Simulation summary

ReTe8Se7O32 [No. 1] by r2SCAN (remark: the magnetic order is undecided) → site magnetic moment (max.) 0.29 μ_B, volume magnetization μ0M 0.02 T, energy by which FM order is favored over the best competing order 0.0 meV per magnetic atom
Al8SbP7 [No. 216] by HSE06 → computed bandgap energy 1.46 eV
Rh2Al9 [No. 14] by r2SCAN → interband ε2 at 0.5 eV 59, interband ε2 at 0.75 eV 40, interband ε2 at 1 eV 40, interband ε2 at 1.25 eV 41, interband ε2 at 1.5 eV 35, interband ε2 at 2 eV 28
Ni8Ga2Sb [No. 12] by r2SCAN → CIELAB lightness 79, CIE a* 1, CIELAB b* (+ yellow, − blue) 10, colour coordinate C* (CIELAB) 10